We ran DFT (PBEsol) on NbW (Amm2) and found that its unit cell volume is 197.5 Å³ and its number of atoms in the cell is 12.